DFT results

Q: What does MEAM (force field) give for Fe1 Pd3 (Fm-3m)?
A: The unit cell volume is 217.1 Å³ and the number of formula units Z is 4.

Task: estimate the PET-OMat-S+D3(BJ) (machine-learned potential) result for Lu4 N2 O3 (C2/m).
Answer: unit cell volume 257.3 Å³ and number of atoms in the cell 18

Q: What does HSE06+D3 give for Al1 Ga1 S3 (R-3m)?
A: The unit cell volume (hexagonal axes, 30 atoms) is 573.9 Å³ and the volume per atom is 19.13 Å³.

Q: What does MACE-MPA-0 (machine-learned potential) give for MnPtNiGe (F-43m)?
A: The unit cell volume is 224.5 Å³, the number of formula units Z is 4 and the volume per atom is 14.03 Å³.

Q: What does DFT-PBE give for Co4 La2 Mg17 (I-42m)?
A: The unit cell volume (46 atoms) is 957.7 Å³.

Q: What does PET-OMat-S (machine-learned potential) give for RuPt2NiAl4 (Pmmm)?
A: The unit cell volume is 109.6 Å³ and the number of atoms in the cell is 8.

Task: estimate the DFT-PBEsol result for YCo3 (R-3m).
Answer: unit cell volume (hexagonal axes) 496.1 Å³, number of formula units Z 9 and volume per atom 13.78 Å³

Task: estimate the DFT-PBEsol result for Cr1 Ni3 (P6$_{3}$/mmc) (remark: not the ground state).
Answer: unit cell volume 84.90 Å³ and number of atoms in the cell 8

Task: estimate the DFT-r2SCAN result for Ba2TiSnO6 (P4/mmm).
Answer: unit cell volume (Z = 1) 135.4 Å³

Task: estimate the HSE06+D3 result for wurtzite boron arsenide (P6$_{3}$mc).
Answer: unit cell volume (Z = 2) 52.68 Å³ and volume per atom 13.17 Å³

Q: What does MACE-MPA-0 (machine-learned potential) give for Pt1 Ti2 Zn1 (P4/mmm)?
A: The unit cell volume (Z = 1) is 62.82 Å³ and the volume per atom is 15.70 Å³.

Q: What does PET-OMat-S (machine-learned potential) give for Ag8 Ni1 (I4/mmm)?
A: The unit cell volume (18 atoms) is 305.8 Å³.

Task: estimate the r2SCAN+U result for CaMnGeO4 (Pnma).
Answer: unit cell volume 377.2 Å³, number of formula units Z 4 and volume per atom 13.47 Å³

Q: What does r2SCANh give for O6 U1 V2 (P-31m)?
A: The unit cell volume is 102.5 Å³ and the number of atoms in the cell is 9.

Task: estimate the vdW-DF-C09 result for In2 Ni3 Te2 (C2/m).
Answer: unit cell volume 269.7 Å³ and number of formula units Z 2

Task: estimate the SevenNet-0 (machine-learned potential) result for Ga3 In1 O6 (Pc).
Answer: unit cell volume 209.7 Å³, number of formula units Z 2 and volume per atom 10.48 Å³

Task: estimate the r2SCAN+rVV10 result for Li3 Mg1 Pd2 (Pmm2).
Answer: unit cell volume 88.44 Å³ and number of atoms in the cell 6

Task: estimate the DFT-r2SCAN result for Au1 La1 Si1 (P2$_{1}$3).
Answer: unit cell volume 284.6 Å³, number of atoms in the cell 12 and volume per atom 23.72 Å³

Q: What does PET-MAD-S 1.6 (machine-learned potential) give for A15 Nb$_{3}$Ga (Pm-3n)?
A: The unit cell volume (Z = 2) is 139.0 Å³.

Q: What does DFT-HSE06 give for Rh5Cu2 (Immm)?
A: The unit cell volume is 183.9 Å³ and the number of atoms in the cell is 14.

Task: estimate the r2SCAN+rVV10 result for HgPb2Sb2 (I4/mmm).
Answer: unit cell volume (10 atoms) 348.8 Å³ and volume per atom 34.88 Å³

Q: What does SCAN give for Cd4 S3 Te1 (P-43m)?
A: The unit cell volume is 220.1 Å³ and the number of formula units Z is 1.

Task: estimate the r2SCAN+rVV10 result for O3 Sr4 (R-3m).
Answer: unit cell volume (hexagonal axes) 440.2 Å³, number of formula units Z 3 and volume per atom 20.96 Å³

Task: estimate the HISS result for Ga2 Ge2 In2 Se3 Te3 (Amm2).
Answer: unit cell volume 610.2 Å³, number of formula units Z 2 and volume per atom 25.42 Å³